Computed values

Y₅Ga₂Pb₁₃ (Pmm2) by r2SCAN => density ρ 9.73 g cm⁻³, energy relative to competing phases 66 meV atom⁻¹, atomisation energy per atom 3.50 eV atom⁻¹, total DOS at the Fermi energy 0.51 per eV per atom
Cd₂GeSe₄ (Aem2) by r2SCAN => density ρ 5.328 g cm⁻³, average nearest-neighbor distance 2.467 Å, lattice parameter along the a axis 8.124 Å, lattice parameter b 7.994 Å, unit-cell edge length c 11.77 Å
amorphous 83ZrO₂–17Ta₂O₅ (mol%) by r2SCAN+rVV10 (remark: a learned potential made the glass) => density ρ 6.240 g cm⁻³, modulus of elasticity 117.323 GPa, cation coordination number (mean) 6.281, average bond distance 2.091 Å, energy of formation -3.445 eV atom⁻¹
CaLuSe₂ (R3̄m) by r2SCAN => density ρ 6.531 g cm⁻³, average nearest-neighbor distance 2.851 Å, lattice parameter along the a axis 4.040 Å, unit-cell edge length c 20.13 Å, Lu-site bond length averaged over the 6 nearest neighbours 2.829 Å
Sr₃SiO₅ (P4/ncc) by r2SCAN => density ρ 4.72 g cm⁻³, energy relative to competing phases 6 meV atom⁻¹, atomisation energy per atom 5.91 eV atom⁻¹
Zr₂CSn (R3̄m) by r2SCAN => density ρ 7.126 g cm⁻³, average nearest-neighbor distance 2.514 Å, lattice parameter along the a axis 3.391 Å, unit-cell edge length c 21.99 Å, Zr-site bond length averaged over the 3 nearest neighbours 2.311 Å [experiment: Zr2CSn (P63/mmc): density 7.2 g/cm³ (theoretical density from lattice parameters)]
TaNb₃S₈ (R3m) by r2SCAN+D3(BJ) => density ρ 5.102 g cm⁻³, average nearest-neighbor distance 2.455 Å, lattice parameter along the a axis 6.664 Å, unit-cell edge length c 18.18 Å, average bond length from Ta to its 6 closest atoms 2.462 Å, average bond length from Nb to its 6 closest atoms 2.473 Å
RbAgO (I4/mmm) by r2SCAN => density ρ 4.75 g cm⁻³, energy relative to competing phases -72 meV atom⁻¹, atomisation energy per atom 3.00 eV atom⁻¹
InGeP (R3m) by r2SCAN => density ρ 5.209 g cm⁻³, average nearest-neighbor distance 2.651 Å, lattice parameter along the a axis 3.618 Å, unit-cell edge length c 18.43 Å, In-site bond length averaged over the 14 nearest neighbours 3.463 Å
Ni₄CuAl₃ (P4/mmm) by r2SCAN => density ρ 6.84 g cm⁻³
CsFeBP₃O₁₁ (Pnma) by r2SCAN+U => density ρ 3.31 g cm⁻³, energy relative to competing phases 11 meV atom⁻¹ [experiment: CsFeBP3O11 (phase not stated): density 3.434 g/cm³ (orthorhombic, calculated from X-ray cell)]
amorphous 50.4Al₂O₃–49.6SiO₂ (mol%) by r2SCAN+rVV10 (remark: a learned potential made the glass) => density ρ 2.84 g cm⁻³
PbCu2O2 (C2/c) by r2SCAN+rVV10 => density ρ 8.31 g cm⁻³, energy relative to competing phases 20 meV atom⁻¹, atomisation energy per atom 4.22 eV atom⁻¹
Ti₄AsSbBi₂ (P2/m) by r2SCAN => density ρ 7.792 g cm⁻³, average nearest-neighbor distance 2.644 Å, lattice parameter along the a axis 6.826 Å, lattice parameter b 3.862 Å, unit-cell edge length c 6.901 Å, ∠(a, c) of the conventional cell 109.2 degrees
Ba4Sn3SbO12 (Im-3m) by PBEsol => density ρ 7.07 g cm⁻³, energy relative to competing phases 7 meV atom⁻¹, total DOS at the Fermi energy 0.05 per eV per atom
amorphous In50Sn28Al16Zn6 oxide by r2SCAN+rVV10 (remark: a learned potential made the glass) => density ρ 6.21 g cm⁻³